| Formula | Space group | Functional | Result |
|---|---|---|---|
| Li<sub>2</sub>SiO<sub>3</sub> | Cmc2<sub>1</sub> | PET-MAD (a learned potential that was trained on r²SCAN), at its own relaxed structure and not DFT's | unit cell volume 233.0 Å³; number of formula units Z 4 |
| Ir2MgAl | P4/mmm | BLYP | unit cell volume (4 atoms) 59.83 Å³ |